Calculated properties

K₃Mo₄O₁₃F·3H₂O (space group P1̄) by DFT (r2SCAN) => field gradient Vzz (F) 9.01 ×10²¹ V/m², field gradient's asymmetry (F) 0.22